First-principles data

- CsMnGa2(PO4)3·2H2O [C2/c]: r2SCAN+U m(Mn) 4.19 μ_B
- B4 MgSe, conduction electrons: PBEsol on HSE06 bands multivalley density of states effective mass (300 K) 0.21 m_0, effective density of states (300 K) 0.24 ×10¹⁹ per cm³, modeled Seebeck coefficient at a carrier concentration of 1 × 10¹⁸ cm⁻³ and 300 K -250 μV K⁻¹, modeled maximum power factor at 300 K 3.5 μW/(cm K²), optical dielectric constant 4.20, total dielectric constant (electronic + ionic) 6.8